Calculated properties

compound, symmetry, case, theory, remark, result
K3CeBr6, P21/c, -, r²SCAN+U shifted to the HSE06 gap, -, photon energy at which the direct absorption coefficient reaches 1 μm⁻¹ 6.30 eV; computed excess of the optical onset over the energy gap 1.45 eV; photon energy at which the direct absorption coefficient reaches 10 μm⁻¹ 7.26 eV; direct absorption coefficient at 589 nm 0.00 per μm; ideal solar conversion efficiency of a 0.5 micron thick PV cell without phonon-assisted absorption 0.0 %
monoclinic K2NiCr2Se6, C2/m, -, DFT-r2SCAN, -, Neel temperature 20 K; mean-field ordering temperature 141 K; Curie–Weiss temperature 63 K
orthorhombic La3Pt4Si4, Immm, -, DFT-r2SCAN, -, C44 54.0 GPa; C55 47.8 GPa; C66 31.6 GPa
C19H16O2, P-1, -, DFT-HSE06, -, computed E_gap 3.93 eV
hexagonal InTe, P63/mmc, (20-23) face, r²SCAN+rVV10, -, specific surface energy 0.41 J/m^2
CaZn3O4, Pmn21, (110) surface, DFT-r2SCAN, -, specific surface energy 1.03 J/m^2
monoclinic Cs3ScPu2Se6, C2/m, -, DFT-HSE06, -, computed E_gap 1.98 eV
triclinic C2H7N3S2, P-1, -, HSE06+D3(BJ), -, computed minimum direct band gap 2.555 eV
orthorhombic BaNb2O4, Pbcm, -, r²SCAN shifted to the HSE06 gap, -, long-wavelength index of refraction 2.79; high-frequency relative permittivity 7.77; RI at 589 nm 2.97; static electronic birefringence 0.687; birefringence value (Δn) at λ = 589 nm 1.098; photon energy at which the direct absorption coefficient reaches 1 μm⁻¹ 1.59 eV
trigonal Zr3Pd4In2, P-3m1, -, DFT-r2SCAN, -, number of electrons in occupied 5p states per In atom 2.5; DOS-weighted average of E − EF over occupied In 5p states -2.83 eV
BaMgAu2In2, P-3m1, -, DFT (LDA), -, lowest zone-centre optic mode frequency (negative when imaginary) 39.71 cm⁻¹
tetragonal Li2TlInTe4, I-4, -, r²SCAN+rVV10, -, minimum lithium–tellurium bond distance d_min 2.74 angstrom; minimum indium–tellurium bond distance d_min 2.80 angstrom; minimum thallium–tellurium bond distance d_min 2.86 angstrom
orthorhombic RbPtNpS3, Cmcm, -, r²SCAN+rVV10, -, formation energy from the elements -1.37 eV per atom
Ruddlesden-Popper K3Zn2F7, -, at 300 K, DFT-r2SCAN, -, upper cut-off frequency enclosing 50% of the integrated spectral thermal conductivity κ(ω) for 100 nm grains 78 cm⁻¹; upper cut-off frequency enclosing 90% of the integrated spectral thermal conductivity κ(ω) for 100 nm grains 289 cm⁻¹
amorphous Sn-doped ZnO (22 cation % Sn), -, -, DFT-r2SCAN, a learned potential made the glass, static relative permittivity εr 13.716
tetragonal NbMoWAl, P4/mmm, 1 + 1 superlattice, PET-MAD-S 1.6 (machine-learned potential), -, bulk modulus 196 GPa